Within DFT-PBE, Zn4Te3S (space group P-43m) is found to have a conventional cell volume of 215.9 Å³, a number of atoms in the cell of 8 and a volume per atom of 26.98 Å³.

Within DFT (LDA), Sc2Ge2Te5 (space group P-3m1) is found to have a conventional cell volume of 244.1 Å³ and a number of formula units Z of 1.

Within WC, normal spinel Mg2SnO4 (space group Fd-3m) is found to have a volume of the conventional unit cell (Z = 8) of 635.6 Å³.

SnBi2O5 (space group Pnma) was studied in r2SCAN+rVV10, where its unit-cell volume equals 477.8 Å³, its number of formula units Z equals 4 and its volume per atom equals 14.93 Å³.

Within SevenNet-l3i5 (machine-learned potential), NiCo2Ti2Si4 (space group P3m1) is found to have a cell volume of 126.8 Å³ and a number of formula units Z of 1.

ZrAgGa (space group P63/mmc) was studied in optPBE-vdW, where its volume of the unit cell (Z = 2) equals 112.2 Å³.

Within DFT-PBEsol, Cr2MgSe4 (space group Fd-3m) is found to have a unit-cell volume (Z = 8) of 1194 Å³.

Within r2SCAN+rVV10, Ca3HgO4 (space group C2/m) is found to have a unit cell volume of 234.6 Å³ and a number of formula units Z of 2.

Within WC, LaCu (space group P63/mmc) is found to have a volume of the unit cell of 190.7 Å³ and a number of formula units Z of 4.

AuIrTi4 (space group P4/mmm) was studied in DFT-PBEsol, where its conventional cell volume equals 94.68 Å³ and its number of formula units Z equals 1.

Within DFT-PBEsol, VCuSi2 (space group P4/nmm) is found to have a cell volume V (Z = 2) of 99.20 Å³ and a volume per atom of 12.40 Å³.

Au7Ir (space group Fm-3m) was studied in SevenNet-l3i5 (machine-learned potential), where its cell volume V (32 atoms) equals 564.4 Å³.